With r²SCAN, we obtain for orthorhombic Ti3Cu4Si4 (space group Immm) a volume of the conventional unit cell of 297.9 Å³, a number of formula units Z of 2 and a volume per atom of 13.54 Å³.

With GGA-PBEsol, we obtain for tetragonal SrPb5Sn2 (space group I4/mmm) a volume of the conventional unit cell (16 atoms) of 471.0 Å³.

With AM05, we obtain for tetragonal SrNiRuGe2 (space group I-4m2) a volume of the conventional unit cell of 180.0 Å³ and a number of atoms in the cell of 10.

Calculations on monoclinic Rb3Ag3F13 (space group C2/m) with r²SCAN yield a volume of the conventional unit cell (38 atoms) of 667.3 Å³.

With rigid-ion Morse (force field), we obtain for SiGeO4 (space group Cmmm) a volume of the conventional unit cell of 106.4 Å³ and a number of formula units Z of 2.

With r2SCAN+rVV10, we obtain for CsHoS2 (space group I4/mcm) a volume of the conventional unit cell (Z = 4) of 507.0 Å³.

With r2SCAN+rVV10, we obtain for Li3TeI (space group P21/m) a volume of the conventional unit cell (10 atoms) of 270.0 Å³.

Calculations on L21 TiFe2Ge with SCAN yield a volume of the conventional unit cell of 186.7 Å³ and a number of formula units Z of 4.

Calculations on Ni5HfO4(BO3)2 (space group Pnma) with r2SCAN+U yield a volume of the conventional unit cell (Z = 4) of 703.4 Å³ and a volume per atom of 9.770 Å³.

With GGA-PBEsol, we obtain for triclinic AlIn5SbAs5 (space group P1) a volume of the conventional unit cell of 343.8 Å³ and a number of atoms in the cell of 12.

With r²SCAN, we obtain for orthorhombic Zr2Ga3 (space group Fdd2) a volume of the conventional unit cell (40 atoms) of 717.6 Å³ and a volume per atom of 17.94 Å³.

Calculations on Ti4VIr3 (space group I4/mmm) with PET-OMat-S (machine-learned potential) yield a volume of the conventional unit cell of 238.0 Å³ and a number of atoms in the cell of 16.

Calculations on tetragonal FePt4 (space group I4/m) with GGA-PBEsol yield a volume of the conventional unit cell of 144.7 Å³ and a number of formula units Z of 2.

Calculations on tetragonal MgH2 with GGA-PBE yield a volume of the conventional unit cell of 61.35 Å³, a number of formula units Z of 2 and a volume per atom of 10.23 Å³.

With r²SCAN, we obtain for orthorhombic LaPbGe (space group Cmcm) a volume of the conventional unit cell (Z = 4) of 343.2 Å³.

Calculations on tetragonal ZrSc7Sb4 (space group I-42m) with r²SCAN yield a volume of the conventional unit cell of 556.8 Å³ and a number of atoms in the cell of 24.

With GGA-PBEsol, we obtain for AuSnSb (space group P213) a volume of the conventional unit cell of 292.2 Å³ and a number of formula units Z of 4.

Calculations on tetragonal Ru2VO7 (space group P4_2/mmc) with r2SCAN+rVV10 yield a volume of the conventional unit cell of 235.6 Å³ and a number of atoms in the cell of 20.

Calculations on L10 NiCu (space group P4/mmm) with r²SCAN yield a volume of the conventional unit cell of 21.82 Å³ and a number of formula units Z of 1.

With r2SCAN+U+rVV10, we obtain for monoclinic NaCaMnF6 (space group P2_1) a volume of the conventional unit cell of 228.6 Å³, a number of formula units Z of 2 and a volume per atom of 12.70 Å³.

Calculations on monoclinic Hg3Bi2S2Cl8 (space group C2/m) with PBE+D3(BJ) yield a volume of the conventional unit cell of 803.2 Å³, a number of atoms in the cell of 30 and a volume per atom of 26.77 Å³.

With LDA, we obtain for InGaN2 (space group P-4m2) a volume of the conventional unit cell of 52.51 Å³, a number of atoms in the cell of 4 and a volume per atom of 13.13 Å³.

Calculations on trigonal Cu3Y3SeS5 (space group P31m) with SOGGA yield a volume of the conventional unit cell (12 atoms) of 266.3 Å³.

With SevenNet-0 (machine-learned potential), we obtain for tetragonal KEuHfNbO6 (space group P4/nmm) a volume of the conventional unit cell of 276.3 Å³ and a number of atoms in the cell of 20.